First-principles data

Within r²SCAN with HSE06 band edges, Bi on Ge's site in diamond-cubic Ge (space group Fd-3m) (in the growth that favours it most) is found to have a ΔE_f(q = +1) with the Fermi energy at the VBM of 0.97 eV, a ΔE_f(q = 0) with the Fermi energy at the VBM of 1.73 eV and a ΔE_f(q = -1) with the Fermi energy at the VBM of 2.73 eV.
An Al-on-Si antisite defect (AlSi) in cordierite (Mg₂Al₄Si₅O₁₈) (Wyckoff site 4a, (x, y, z) = (0, 0, 0.25), atomic chemical potentials minimizing the defect formation energy) was studied in r²SCAN with HSE06 band edges (remark: further charges may be stable), where its ΔE_f(q = 0) with the Fermi energy at the VBM equals 1.71 eV and its ΔE_f(q = -1) with the Fermi energy at the VBM equals 3.98 eV.
A vacancy on the Nd sublattice (VNd) in matlockite-type neodymium oxychloride (at the allowed chemical potentials that minimize its formation energy) was studied in r²SCAN with HSE06 band edges, where its ΔE_f(q = +3) with the Fermi energy at the VBM equals 1.99 eV, its ΔE_f(q = +2) with the Fermi energy at the VBM equals 2.73 eV, its ΔE_f(q = +1) with the Fermi energy at the VBM equals 3.69 eV, its ΔE_f(q = 0) with the Fermi energy at the VBM equals 5.61 eV, its ΔE_f(q = -1) with the Fermi energy at the VBM equals 7.23 eV and its ΔE_f(q = -2) with the Fermi energy at the VBM equals 8.81 eV.
Within r²SCAN+rVV10 with HSE06 band edges, a Te interstitial (Teᵢ) in NiAs-type magnesium telluride (space group P6₃/mmc) (at the allowed chemical potentials that minimize its formation energy) is found to have a ΔE_f(q = +2) with the Fermi energy at the VBM of 2.48 eV, a ΔE_f(q = +1) with the Fermi energy at the VBM of 2.86 eV, a ΔE_f(q = 0) with the Fermi energy at the VBM of 2.76 eV and a ΔE_f(q = -1) with the Fermi energy at the VBM of 5.04 eV.
Within r²SCAN with HSE06 band edges, a Cu-on-Sr antisite defect (CuSr) in SrCu₂O₂ (space group I4₁/amd) (at the allowed chemical potentials that minimize its formation energy) is found to have a ΔE_f(q = -1) with the Fermi energy at the VBM of 2.00 eV, a ΔE_f(q = -2) with the Fermi energy at the VBM of 5.05 eV and a ΔE_f(q = -3) with the Fermi energy at the VBM of 8.04 eV.
A vacancy on the Ge sublattice (VGe) in Ga₂GeTe (space group I4̄2d) (at the allowed chemical potentials that minimize its formation energy) was studied in r²SCAN+rVV10 with HSE06 band edges, where its ΔE_f(q = -4) with the Fermi energy at the VBM equals 5.54 eV.
S on Se's site in Sb4Se3S3 (space group Pmc21) (site 2a at 0 0.38 0.53, in the growth that favours it most) was studied in r²SCAN+rVV10 with HSE06 band edges (remark: further charges may be stable), where its ΔE_f(q = 0) with the Fermi energy at the VBM equals 0.01 eV and its ΔE_f(q = -2) with the Fermi energy at the VBM equals 2.65 eV.
Mg replacing Li (MgLi) in cesium lithium sulfate (CsLiSO₄) (space group Pnma) (at the allowed chemical potentials that minimize its formation energy) was studied in r²SCAN with HSE06 band edges (remark: The perfect crystal gains by a distortion that a defect or a carrier set off in another calculation, so it is probably unstable at 0 K, and these numbers are for the undistorted form), where its ΔE_f(q = +1) with the Fermi energy at the VBM equals -2.78 eV, its ΔE_f(q = 0) with the Fermi energy at the VBM equals 3.45 eV and its ΔE_f(q = -1) with the Fermi energy at the VBM equals 10.53 eV.
Interstitial H in Tb2SiCl2 (space group P-3m1) (in the growth that favours it most) was studied in r²SCAN+rVV10 with HSE06 band edges, where its ΔE_f(q = +1) with the Fermi energy at the VBM equals 0.89 eV, its ΔE_f(q = 0) with the Fermi energy at the VBM equals 1.07 eV and its ΔE_f(q = -1) with the Fermi energy at the VBM equals 1.79 eV.
Mg on In's site in InAsSe3 (space group Cmc21) (in the growth that favours it most) was studied in r²SCAN+rVV10 with HSE06 band edges, where its ΔE_f(q = +1) with the Fermi energy at the VBM equals 1.24 eV, its ΔE_f(q = 0) with the Fermi energy at the VBM equals 0.72 eV and its ΔE_f(q = -1) with the Fermi energy at the VBM equals 0.73 eV.
A vacancy on the Sr sublattice (VSr) in Sr₄SbAsO (space group I4mm) (Wyckoff site 4b, x = 0, y = 0.5, z = 0.16, growth conditions minimizing the defect formation energy) was studied in r²SCAN+rVV10 with HSE06 band edges (remark: further charges may be stable), where its ΔE_f(q = -1) with the Fermi energy at the VBM equals 2.32 eV and its ΔE_f(q = -2) with the Fermi energy at the VBM equals 2.71 eV.
Within r²SCAN+rVV10 with HSE06 band edges, a vacancy on the In sublattice (VIn) in chalcopyrite silver indium selenide (at the allowed chemical potentials that minimize its formation energy) is found to have a ΔE_f(q = +3) with the Fermi energy at the VBM of 2.54 eV, a ΔE_f(q = +2) with the Fermi energy at the VBM of 2.28 eV, a ΔE_f(q = +1) with the Fermi energy at the VBM of 2.39 eV, a ΔE_f(q = -1) with the Fermi energy at the VBM of 2.63 eV and a ΔE_f(q = -3) with the Fermi energy at the VBM of 4.37 eV.
Fe on Si's site in coesite (SiO2) (space group C2/c) (site 8f at 0.22 0.41 0.46, in the growth that favours it most) was studied in r²SCAN with HSE06 band edges, where its ΔE_f(q = 0) with the Fermi energy at the VBM equals 2.47 eV, its ΔE_f(q = -1) with the Fermi energy at the VBM equals 5.07 eV, its ΔE_f(q = -2) with the Fermi energy at the VBM equals 12.11 eV and its ΔE_f(q = -3) with the Fermi energy at the VBM equals 20.46 eV.
A vacancy on the Ag sublattice (VAg) in Ag₆W₃O₈(TeO₃)₄ (space group C2/c) (at (0.18, 0.18, 0.98), Wyckoff 8f, μ_i from equilibrium with the crystal's decomposition phases) was studied in r²SCAN with HSE06 band edges (remark: further charges may be stable), where its ΔE_f(q = 0) with the Fermi energy at the VBM equals 0.79 eV and its ΔE_f(q = -1) with the Fermi energy at the VBM equals 1.68 eV.
A praseodymium-for-indium substitution in Al1 In3 P4 (space group P-43m) (under the most favorable growth conditions for the defect) was studied in r²SCAN with HSE06 band edges, where its ΔE_f(q = 0) with the Fermi energy at the VBM equals 1.96 eV and its ΔE_f(q = -1) with the Fermi energy at the VBM equals 4.61 eV.
A vacancy on the Ta sublattice (VTa) in Zn₂TaN₃ (space group Cmc2₁) (in equilibrium with the competing phases the host would decompose into) was studied in r²SCAN with HSE06 band edges (remark: further charges may be stable), where its ΔE_f(q = +1) with the Fermi energy at the VBM equals 3.30 eV, its ΔE_f(q = 0) with the Fermi energy at the VBM equals 5.61 eV, its ΔE_f(q = -1) with the Fermi energy at the VBM equals 8.16 eV, its ΔE_f(q = -2) with the Fermi energy at the VBM equals 11.06 eV, its ΔE_f(q = -3) with the Fermi energy at the VBM equals 13.50 eV and its ΔE_f(q = -4) with the Fermi energy at the VBM equals 16.94 eV.
A Se interstitial (Seᵢ) in Sc₂TeSe₂ (space group Immm) (at the allowed chemical potentials that minimize its formation energy) was studied in r²SCAN+rVV10 with HSE06 band edges (remark: further charges may be stable), where its ΔE_f(q = 0) with the Fermi energy at the VBM equals 1.26 eV, its ΔE_f(q = -1) with the Fermi energy at the VBM equals 2.42 eV and its ΔE_f(q = -2) with the Fermi energy at the VBM equals 3.66 eV.
Within r²SCAN with HSE06 band edges, Li replacing Ca (LiCa) in nordenskiöldine (CaSn(BO₃)₂) (at the allowed chemical potentials that minimize its formation energy) (remark: further charges may be stable) is found to have a ΔE_f(q = 0) with the Fermi energy at the VBM of 2.09 eV and a ΔE_f(q = -1) with the Fermi energy at the VBM of 3.62 eV.
N on O's site in KNa2YSi6O15 (space group Imma) (site 8h at 0 0.12 0.41, in the growth that favours it most) was studied in r²SCAN with HSE06 band edges (remark: further charges may be stable), where its ΔE_f(q = 0) with the Fermi energy at the VBM equals 2.26 eV and its ΔE_f(q = -1) with the Fermi energy at the VBM equals 5.11 eV.
Interstitial H (Hᵢ) in ordered In₀.₈₇₅Ga₀.₁₂₅P (space group F4̄3m) (at the allowed chemical potentials that minimize its formation energy) was studied in r²SCAN+rVV10 with HSE06 band edges, where its ΔE_f(q = +1) with the Fermi energy at the VBM equals 0.78 eV and its ΔE_f(q = -1) with the Fermi energy at the VBM equals 3.14 eV.
F replacing O (FO) in zirconium tungsten phosphate (Zr₂WO₄(PO₄)₂) (space group Pbcn) (8d site (0.03, 0.17, 0.42), growth conditions most favorable to the defect) was studied in r²SCAN with HSE06 band edges (remark: further charges may be stable), where its ΔE_f(q = +1) with the Fermi energy at the VBM equals -2.15 eV, its ΔE_f(q = 0) with the Fermi energy at the VBM equals 1.73 eV and its ΔE_f(q = -1) with the Fermi energy at the VBM equals 6.61 eV.
O vacancy in Au2O(SeO3)2 (space group Pba2) (site 2a at 0 0 0.69, in equilibrium with the phases into which the crystal would decompose) was studied in r²SCAN+rVV10 with HSE06 band edges, where its ΔE_f(q = 0) with the Fermi energy at the VBM equals 0.78 eV, its ΔE_f(q = -1) with the Fermi energy at the VBM equals 3.07 eV and its ΔE_f(q = -2) with the Fermi energy at the VBM equals 6.11 eV.
Within r²SCAN with HSE06 band edges, Tb on Cu's site in Tb3CuSnS7 (space group P63) (in the growth that favours it most) is found to have a ΔE_f(q = +2) with the Fermi energy at the VBM of -0.36 eV and a ΔE_f(q = 0) with the Fermi energy at the VBM of 3.50 eV.
Within r²SCAN with HSE06 band edges, a Ga-on-Li antisite defect (GaLi) in K₂LiGaF₆ (space group Fm3̄m) (at the allowed chemical potentials that minimize its formation energy) (remark: further charges may be stable) is found to have a ΔE_f(q = +2) with the Fermi energy at the VBM of -9.63 eV, a ΔE_f(q = +1) with the Fermi energy at the VBM of -3.30 eV and a ΔE_f(q = 0) with the Fermi energy at the VBM of 2.42 eV.
F replacing O (FO) in tetragonal arsenic pentoxide (4a site (0.44, 0.44, 0), in equilibrium with the host's decomposition products) was studied in r²SCAN with HSE06 band edges (remark: further charges may be stable), where its ΔE_f(q = +1) with the Fermi energy at the VBM equals -2.01 eV and its ΔE_f(q = -1) with the Fermi energy at the VBM equals 4.86 eV.